First-principles data

We ran r2SCAN on Ir2Au4Be2Al [I4/mmm] and found that its cell volume is 253.3 Å³ and its number of formula units Z is 2.